{"compound": "post-titanite CaGe2O5", "system": "neutral Ca-site vacancy (V_Ca), Ca-rich", "method": "DFT-r2SCAN", "defect formation enthalpy ΔHf [eV]": 11.1}
{"compound": "ZnInAl3", "space_group": "Cm", "method": "DFT-HSE06", "bulk modulus B [GPa]": 57}
{"compound": "Ga2Er3", "space_group": "#140", "method": "DFT-r2SCAN", "distance to the convex hull [meV per atom]": 0.0, "D_calc [g cm⁻³]": 8.87}
{"compound": "RuHg3F6", "space_group": "#162", "method": "DFT-r2SCAN", "formation enthalpy [eV per atom]": -1.5}
{"compound": "AlAg2BS4", "space_group": "#82", "system": "C at an interstitial site (C_i)", "method": "r2SCAN, against HSE06's band edges", "donor level below the CBM [eV]": 2.26, "energy of the defect's acceptor level (E_VBM = 0) [eV]": 1.81, "deepest defect transition level, from the nearer of the VBM and CBM [eV]": 1.42}
{"compound": "ZnAl2Mo3V6", "space_group": "#71", "method": "HSE03", "mean atomic volume [A^3/atom]": 14}
{"compound": "LaPd3Bi3", "space_group": "P63/m", "method": "r2SCAN+rVV10", "absorption cross section per unit volume of a small sphere in water from 400 to 700 nm [μm²/μm³]": 16, "absorption cross section per unit volume of a small sphere in water from 700 to 1350 nm [μm²/μm³]": 5.9}
{"compound": "Li2RbBr3", "space_group": "#71", "method": "r2SCAN+rVV10", "theoretical direct gap Eg^dir [eV]": 4.95}
{"compound": "MgBe2N2", "space_group": "P-3m1", "system": "at 600 K", "method": "DFT-r2SCAN", "lattice contribution to the thermal conductivity [W/m·K]": 18, "isotopically pure lattice thermal conductivity [W/m·K]": 18, "phonon thermal conductivity for a grain size of 100 nm [W/m·K]": 15, "thermal diffusivity due to phonons [mm²/s]": 3.8, "isochoric heat capacity per unit volume [MJ/(m³ K)]": 4.66, "heat-capacity-weighted mean anharmonic linewidth relative to frequency (%)": 1.8}
{"compound": "Tl2Ga2AlAs5", "space_group": "I-4m2", "method": "PET-OMAD-S (machine-learned potential)", "formation enthalpy [eV per atom]": -0.1}
{"compound": "Ge2ZrF8", "space_group": "#12", "system": "2D sheet, 3 layers", "method": "r2SCAN+rVV10", "surface electron affinity (EA) [eV]": 2.5}
{"compound": "GaZn2Zr", "space_group": "#123", "method": "TPSS", "remark": "doubtful: it includes the strain energy of another functional's geometry", "formation enthalpy [eV per atom]": -0.5}